First-principles data

- In2GaP2As (space group Cm), (010) surface, 10.2 Å film: LDA surface ionization energy 5.1 eV
- trigonal Te(10-10)/cubic KCl(100) heterointerface: r2SCAN+rVV10 with HSE06 band edges valence offset (film less substrate) 2.87 eV, conduction offset (film less substrate) -3.31 eV
- MgZrNi2 (space group Fm-3m), applied [001]–[110] shear of +0.75%: vdW-DF2 (remark: without LO-TO splitting) highest zone-center phonon 297 cm-1
- Rb3PrTb2Se6 (space group C2/m): r2SCAN+rVV10 shifted to the HSE06 gap refractive index at 589 nm (perpendicular to the ab plane) 2.31, refractive index at 589 nm (along b) 2.47, refractive index at 589 nm (along a) 2.47